First-principles data

r²SCAN+rVV10 with HSE06 band edges gives Al on Mg's site in Cu2MgSiTe3S (Cm) (in the growth that favours it most) a formation energy in the +1 charge state with the Fermi level at the valence band maximum of -0.20 eV, a formation energy in the 0 charge state with the Fermi level at the valence band maximum of 1.18 eV and a formation energy in the -1 charge state with the Fermi level at the valence band maximum of 2.99 eV.
r²SCAN with HSE06 band edges gives a Cd vacancy in Cu2CdGeSe3S (Cm) (optimal growth conditions for forming the defect) a formation energy in the 0 charge state with the Fermi level at the valence band maximum of 1.91 eV, a formation energy in the -1 charge state with the Fermi level at the valence band maximum of 1.95 eV and a formation energy in the -2 charge state with the Fermi level at the valence band maximum of 2.12 eV.
r²SCAN+rVV10 with HSE06 band edges gives As vacancy in CdAlAsSe (R3m) (in the growth that favours it most) (remark: further charges may be stable) a formation energy in the -3 charge state with the Fermi level at the valence band maximum of 8.71 eV.
r²SCAN with HSE06 band edges gives a Si substitutional on O in beta-Ga2O3 (C2/m) (most favourable growth environment for this defect, position 4i, (x, y, z) = (0.5, 0, 0.76)) (remark: further charges may be stable) a formation energy in the +3 charge state with the Fermi level at the valence band maximum of -2.75 eV, a formation energy in the +2 charge state with the Fermi level at the valence band maximum of -0.22 eV, a formation energy in the +1 charge state with the Fermi level at the valence band maximum of 3.60 eV and a formation energy in the 0 charge state with the Fermi level at the valence band maximum of 6.36 eV.
r²SCAN with HSE06 band edges gives the Se self-interstitial in Cu2HfSe3 (C2/m) (optimal growth conditions for forming the defect) (remark: further charges may be stable) a formation energy in the 0 charge state with the Fermi level at the valence band maximum of 2.14 eV and a formation energy in the -1 charge state with the Fermi level at the valence band maximum of 3.72 eV.
r²SCAN with HSE06 band edges gives an In substitutional on Cd in β-NaFeO2-type CdGeN2 (chemical potentials set by the host's decomposition products) a formation energy in the +1 charge state with the Fermi level at the valence band maximum of -2.29 eV and a formation energy in the 0 charge state with the Fermi level at the valence band maximum of -0.05 eV.
r²SCAN with HSE06 band edges gives the O self-interstitial in Pb2B2O5 (P1) (optimal growth conditions for forming the defect) (remark: further charges may be stable) a formation energy in the 0 charge state with the Fermi level at the valence band maximum of 1.54 eV, a formation energy in the -1 charge state with the Fermi level at the valence band maximum of 3.37 eV and a formation energy in the -2 charge state with the Fermi level at the valence band maximum of 5.22 eV.
r²SCAN+rVV10 with HSE06 band edges gives the Mg self-interstitial in zinc-blende MgSe (F-43m) (optimal growth conditions for forming the defect) (remark: further charges may be stable) a formation energy in the +2 charge state with the Fermi level at the valence band maximum of -3.50 eV.
r²SCAN with HSE06 band edges predicts that a Sn substitutional on Bi in YBi(PO4)2 (I-4m2) (optimal growth conditions for forming the defect) (remark: further charges may be stable) has a formation energy in the +1 charge state with the Fermi level at the valence band maximum of -1.38 eV and a formation energy in the -1 charge state with the Fermi level at the valence band maximum of 4.13 eV.
r²SCAN with HSE06 band edges gives an In vacancy in delafossite AgInO2 (chemical potentials set by the host's decomposition products) a formation energy in the +1 charge state with the Fermi level at the valence band maximum of 5.96 eV, a formation energy in the -2 charge state with the Fermi level at the valence band maximum of 6.73 eV and a formation energy in the -3 charge state with the Fermi level at the valence band maximum of 7.87 eV.
r²SCAN with HSE06 band edges gives a N substitutional on O in NaZnPO4 (P21/c) (Wyckoff site 4e at 0.31, 0.64, 0.09, growth conditions giving the lowest defect formation energy) a formation energy in the 0 charge state with the Fermi level at the valence band maximum of 2.39 eV and a formation energy in the -1 charge state with the Fermi level at the valence band maximum of 5.36 eV.
r²SCAN with HSE06 band edges predicts that a N substitutional on O in Ca2BiO2(AsO4) (Cmc21) (4a (0, 0.18, 0.76), allowed μ_i giving the lowest defect ΔH_f) has a formation energy in the +1 charge state with the Fermi level at the valence band maximum of 2.71 eV, a formation energy in the 0 charge state with the Fermi level at the valence band maximum of 3.06 eV and a formation energy in the -1 charge state with the Fermi level at the valence band maximum of 4.83 eV.
r²SCAN+rVV10 with HSE06 band edges gives a F substitutional on S in InGaS3 (Cmc21) (4a (0, 0.4, 0.69), allowed μ_i giving the lowest defect ΔH_f) a formation energy in the +1 charge state with the Fermi level at the valence band maximum of -1.01 eV, a formation energy in the -1 charge state with the Fermi level at the valence band maximum of 3.56 eV and a formation energy in the -2 charge state with the Fermi level at the valence band maximum of 6.71 eV.
r²SCAN with HSE06 band edges gives a Zn vacancy in Mg2ZnS3 (Cc) (optimal growth conditions for forming the defect) (remark: further charges may be stable) a formation energy in the +4 charge state with the Fermi level at the valence band maximum of 1.66 eV, a formation energy in the +3 charge state with the Fermi level at the valence band maximum of 1.27 eV, a formation energy in the +2 charge state with the Fermi level at the valence band maximum of 1.08 eV, a formation energy in the 0 charge state with the Fermi level at the valence band maximum of 3.14 eV, a formation energy in the -1 charge state with the Fermi level at the valence band maximum of 3.97 eV and a formation energy in the -2 charge state with the Fermi level at the valence band maximum of 6.12 eV.
r²SCAN with HSE06 band edges predicts that a F substitutional on S in CuInSeS (Cc) (optimal growth conditions for forming the defect) has a formation energy in the +1 charge state with the Fermi level at the valence band maximum of 0.48 eV, a formation energy in the 0 charge state with the Fermi level at the valence band maximum of 1.47 eV and a formation energy in the -1 charge state with the Fermi level at the valence band maximum of 2.61 eV.
r²SCAN+rVV10 with HSE06 band edges predicts that a Li interstitial in Pd(NO3)2 (P21/c) (chemical potentials set by the host's decomposition products) (remark: further charges may be stable) has a formation energy in the +1 charge state with the Fermi level at the valence band maximum of 0.83 eV and a formation energy in the 0 charge state with the Fermi level at the valence band maximum of 2.53 eV.